Computed values

hexagonal Br1 Cd1 (P6₃/mmc), temperature: 300
functional: derived from AMSET without the carriers' screening of phonons (r2SCAN's bands fitted to HSE06's, with spin-orbit coupling), and from the phonons' Boltzmann equation (r2SCAN+rVV10)
peak p-type ZT at 600 K with the lattice thermal conductivity scaled from 300 K: 0.31

monoclinic K1 P1 Se5 Ti1 (C2/m)
functional: derived from AMSET without the carriers' screening of phonons (r2SCAN's bands fitted to HSE06's, with spin-orbit coupling), and from the phonons' Boltzmann equation (r2SCAN+rVV10)
peak p-type ZT at 600 K with the lattice thermal conductivity scaled from 300 K: 0.44

Sr4SnN4 (P-1)
functional: derived from AMSET without the carriers' screening of phonons (r2SCAN's bands fitted to HSE06's, with spin-orbit coupling), and from the phonons' Boltzmann equation (r2SCAN+rVV10)
peak p-type ZT at 600 K with the lattice thermal conductivity scaled from 300 K: 0.102

ZrNF (P21/c)
functional: derived from AMSET without the carriers' screening of phonons (r2SCAN's bands fitted to HSE06's, with spin-orbit coupling), and from the phonons' Boltzmann equation (r2SCAN)
peak p-type ZT at 600 K with the lattice thermal conductivity scaled from 300 K: 0.228